Simulation summary

a learned potential predicts that amorphous Si0.67Y0.12Al0.11La0.1O1.55N0.19 has a mass density of 3.217 g/cm^3, a total atomic number density of 71.920 atoms/nm³ and a mean coordination of the cations of 4.600.